Simulation summary

Crystal; Symmetry; Case; Method; Result
OsSrRb2O6; Fm-3m, no. 225; -; DD-RSH-CAM; theoretical E_g^dir 2.886 eV
AlCa3N3; Cmce, no. 64; at T = 600 K; r²SCAN; "intragrain lattice thermal conductivity along a for a grain size of 100 nm 2.0 W/m·K; lattice thermal conductivity along the b axis within a single 100 nm grain 2.5 W/m·K; intragranular κ_lat along the c axis (grain size 100 nm) 2.2 W/m·K"